DFT results

trigonal Se [P3221] was studied in r2SCAN+rVV10 (remark: doubtful: it relaxed to a cell whose proportions differ from the given one's by over 8%), where its unit cell volume equals 80.49 Å³, its number of atoms in the cell equals 3 and its volume per atom equals 26.83 Å³. Within DFT-PBEsol, Ga₄AlBN₄BiSb [Cm, monoclinic] is found to have a volume of the unit cell of 352.9 Å³ and a number of atoms in the cell of 24.